First-principles data

crystal, symmetry, system, functional, longest Sn–X distance (X = first-shell neighbor) [Å], (001) out-of-plane strain [%]
Sn (elemental tin), Cmcm, -3% biaxial strain in the (001) plane, r²SCAN, 2.878, 2.162